DFT results

[the bands' velocities (r²SCAN, with PBEsol's spin-orbit correction)] hexagonal PtAg (space group No. 187): plasma energy in r2SCAN = 6.50 eV